Simulation summary

Q: What does Boltzmann equation in the hybrid HSE06 give for CuO [P3_221] (temperature: 300) (remark: without scattering by spins)?
A: The average lattice thermal conductivity at 300 K from the Boltzmann transport equation (HSE06) is 23.05 W/(m K), the phonon thermal conductivity κph in the direction where it is lowest, from the Boltzmann equation with HSE06 at 300 K is 15.84 W/(m K) and the highest-to-lowest directional ratio of lattice thermal conductivity κl at 300 K obtained by solving the BTE with HSE06 is 1.68.
When CuO (C2/c) is measured, the thermal conductivity is 17.7 W/(m K) (ceramic, 310.9 K).